{"compound": "Mn(IO3)2", "space_group": "P21", "method": "r2SCAN+U", "density [g/cc]": 4.80, "formation energy with respect to competing phases [meV per atom]": -7, "lab value": "Mn(IO3)2 (hexagonal): density = 4.9 g/cm³ (298 K)"}
{"compound": "Ba2Au3ZnIn4", "space_group": "P-4m2", "method": "r²SCAN", "density [g/cc]": 8.82}
{"compound": "Cs3Te22", "space_group": "I4/m", "method": "r²SCAN", "density [g/cc]": 5.44, "formation energy with respect to competing phases [meV per atom]": 17, "cohesive energy [eV atom⁻¹]": 2.36, "D(E_F) [per eV per atom]": 0.23}
{"compound": "TaCu3O4", "space_group": "No. 2", "method": "r²SCAN", "density [g/cc]": 6.94, "formation energy with respect to competing phases [meV per atom]": 42, "cohesive energy [eV atom⁻¹]": 5.47}
{"compound": "amorphous Si53Al47 oxynitride with 22% N", "method": "r2SCAN+rVV10", "remark": "a learned potential made the glass", "density [g/cc]": 2.83}
{"compound": "glassy Si-P-O (cation ratio Si:P = 94:6)", "method": "r2SCAN+rVV10", "remark": "a learned potential made the glass", "density [g/cc]": 2.25}
{"compound": "Pd2TlSe3", "space_group": "No. 164", "method": "r2SCAN+rVV10", "density [g/cc]": 8.00, "formation energy with respect to competing phases [meV per atom]": -48, "cohesive energy [eV atom⁻¹]": 3.65}
{"compound": "Zr3C2N", "space_group": "No. 164", "method": "r²SCAN", "density [g/cc]": 6.76, "formation energy with respect to competing phases [meV per atom]": 2, "cohesive energy [eV atom⁻¹]": 7.55, "D(E_F) [per eV per atom]": 0.17}
{"compound": "Fe13Ti7O30", "space_group": "P1", "method": "r²SCAN", "density [g/cc]": 5.01, "formation energy with respect to competing phases [meV per atom]": 35, "cohesive energy [eV atom⁻¹]": 5.85}
{"compound": "CuC4H4O4·H2O", "space_group": "No. 2", "method": "r2SCAN+rVV10", "density [g/cc]": 2.19, "formation energy with respect to competing phases [meV per atom]": 113, "cohesive energy [eV atom⁻¹]": 4.70}
{"compound": "YCa2Se3", "space_group": "No. 164", "method": "r²SCAN", "density [g/cc]": 4.47, "formation energy with respect to competing phases [meV per atom]": 11, "D(E_F) [per eV per atom]": 0.23}
{"compound": "Ga2Zn4Ag3", "space_group": "No. 156", "method": "r²SCAN", "density [g/cc]": 8.29}